Computed values

r2SCAN + spin-orbit coupling predicts that valence-band holes in SnGaCa [#194] (remark: The undoped crystal's own electrons and holes change the coefficient by 10 μV/K or more up to 10²⁰ per cm³ at 300 K, up to 10²⁰ at 600 K and up to 10²¹ at 900 K, and the second set's often at heavier doping and lower temperature too. Those values, of which some even have their sign reversed, hang on the overlap, and on giving electrons and holes the same relaxation time. r2SCAN can close a real gap. HSE06 gives these bands no gap) has a (S²σ/τ)_max at T = 600 K of 2.0 ×10¹⁰ W/(m K² s) and a (S²σ/τ)_max at T = 900 K of 3.0 ×10¹⁰ W/(m K² s).

r2SCAN + spin-orbit coupling predicts that electrons as charge carriers in beta-gold monoselenide (remark: The undoped crystal's own electrons and holes change the coefficient by 10 μV/K or more up to 10²⁰ per cm³ at 300 K, up to 10²⁰ at 600 K and up to 10²⁰ at 900 K, and the second set's often at heavier doping and lower temperature too. Those values hang on the overlap, and on giving electrons and holes the same relaxation time. r2SCAN can close a real gap. HSE06 gives these bands a gap of 0.15 eV) has a (S²σ/τ)_max at room temperature of 5.9 ×10¹⁰ W/(m K² s), a (S²σ/τ)_max at T = 600 K of 16 ×10¹⁰ W/(m K² s) and a (S²σ/τ)_max at T = 900 K of 28 ×10¹⁰ W/(m K² s).

HSE06 + spin-orbit coupling predicts that electrons as charge carriers in AuBaSeF [#67] has a max. power factor/τ (Seebeck magnitude ≥ 100 μV/K, T = 300 K) of 5.2 ×10¹⁰ W/(m K² s).

HSE06 + spin-orbit coupling predicts that electrons as charge carriers in Sr6Si2NF [#225] has a (S²σ/τ)_max at room temperature of 4.1 ×10¹⁰ W/(m K² s), a (S²σ/τ)_max at T = 600 K of 11 ×10¹⁰ W/(m K² s) and a (S²σ/τ)_max at T = 900 K of 21 ×10¹⁰ W/(m K² s).

HSE06 + spin-orbit coupling gives electrons as charge carriers in Pt3ZnO6 [#65] a max. power factor/τ (Seebeck magnitude ≥ 100 μV/K, T = 300 K) of 17 ×10¹⁰ W/(m K² s).

HSE06 + spin-orbit coupling gives electrons as charge carriers in ordered MgSiAs0.5P1.5 [#5] a max. power factor/τ (Seebeck magnitude ≥ 100 μV/K, T = 300 K) of 2.4 ×10¹⁰ W/(m K² s), a max. power factor/τ (Seebeck magnitude ≥ 100 μV/K, T = 600 K) of 9.1 ×10¹⁰ W/(m K² s) and a max. power factor/τ (Seebeck magnitude ≥ 100 μV/K, T = 900 K) of 35 ×10¹⁰ W/(m K² s).

r2SCAN + spin-orbit coupling predicts that valence-band holes in gallium(III) selenide [#109] has a max. power factor/τ (Seebeck magnitude ≥ 100 μV/K, T = 300 K) of 6.4 ×10¹⁰ W/(m K² s).

HSE06 + spin-orbit coupling gives valence-band holes in HgAg2GeSe3S [#8] a (S²σ/τ)_max at room temperature of 14 ×10¹⁰ W/(m K² s), a (S²σ/τ)_max at T = 600 K of 39 ×10¹⁰ W/(m K² s) and a (S²σ/τ)_max at T = 900 K of 59 ×10¹⁰ W/(m K² s).

HSE06 + spin-orbit coupling predicts that valence-band holes in Pd2Ni2TiHf2As4 [#6] has a (S²σ/τ)_max at room temperature of 3.3 ×10¹⁰ W/(m K² s), a (S²σ/τ)_max at T = 600 K of 5.8 ×10¹⁰ W/(m K² s) and a (S²σ/τ)_max at T = 900 K of 5.6 ×10¹⁰ W/(m K² s).

HSE06 + spin-orbit coupling gives holes in AgCuIn2Te4 [I-4] a max. power factor/τ (Seebeck magnitude ≥ 100 μV/K, T = 900 K) of 30 ×10¹⁰ W/(m K² s).

HSE06 + spin-orbit coupling predicts that valence-band holes in cesium dodecaborate [#202] (remark: The holes are so heavy that they may hop rather than move in bands, which the calculation assumes) has a (S²σ/τ)_max at room temperature of 2.5 ×10¹⁰ W/(m K² s), a (S²σ/τ)_max at T = 600 K of 2.7 ×10¹⁰ W/(m K² s) and a (S²σ/τ)_max at T = 900 K of 4.1 ×10¹⁰ W/(m K² s).

HSE06 + spin-orbit coupling predicts that electrons in AgInSeS [Cc] has a (S²σ/τ)_max at room temperature of 1.4 ×10¹⁰ W/(m K² s), a (S²σ/τ)_max at T = 600 K of 3.9 ×10¹⁰ W/(m K² s) and a (S²σ/τ)_max at T = 900 K of 7.1 ×10¹⁰ W/(m K² s).

r2SCAN + spin-orbit coupling predicts that electrons in Sr2GaSbO6 [Fm-3m] has a (S²σ/τ)_max at room temperature of 2.0 ×10¹⁰ W/(m K² s), a (S²σ/τ)_max at T = 600 K of 5.5 ×10¹⁰ W/(m K² s) and a (S²σ/τ)_max at T = 900 K of 10 ×10¹⁰ W/(m K² s).

r2SCAN + spin-orbit coupling gives holes in BaSrTe4 [P4/nbm] (remark: The undoped crystal's own electrons and holes change the coefficient by 10 μV/K or more up to 10¹⁸ per cm³ at 600 K and up to 10¹⁹ at 900 K, and the second set's often at heavier doping and lower temperature too. Those values hang on the gap, and on giving electrons and holes the same relaxation time. r2SCAN usually makes a gap too narrow. HSE06 gives these bands a gap of 0.94 eV) a (S²σ/τ)_max at room temperature of 3.8 ×10¹⁰ W/(m K² s), a (S²σ/τ)_max at T = 600 K of 10 ×10¹⁰ W/(m K² s) and a (S²σ/τ)_max at T = 900 K of 19 ×10¹⁰ W/(m K² s).

r2SCAN + spin-orbit coupling predicts that valence-band holes in ordered Ba0.75Sr0.25TiO3 [#107] has a (S²σ/τ)_max at room temperature of 14 ×10¹⁰ W/(m K² s), a (S²σ/τ)_max at T = 600 K of 29 ×10¹⁰ W/(m K² s) and a (S²σ/τ)_max at T = 900 K of 47 ×10¹⁰ W/(m K² s).

HSE06 + spin-orbit coupling predicts that valence-band holes in PdBaO3 [#186] has a (S²σ/τ)_max at room temperature of 20 ×10¹⁰ W/(m K² s), a (S²σ/τ)_max at T = 600 K of 31 ×10¹⁰ W/(m K² s) and a (S²σ/τ)_max at T = 900 K of 37 ×10¹⁰ W/(m K² s).